DFT results

At the DFT-PBEsol level, Ta5TiFe2 (P-4m2) (remark: doubtful: the cells may differ in a second way, such as a distortion that only some of them made, so their differences needn't come from the stated change) shows an energy of mixing from Ta3Fe and Ti3Fe in the Pm-3n structure of -8.165 meV/atom.